Crystal  Space group  Functional  Remark  Unit cell volume (hexagonal axes) [Å³]  Number of formula units Z
PdPtF6  R-3, rhombohedral  HSE  doubtful: it relaxed to a cell whose proportions differ from the given one's by over 8%  351.1  3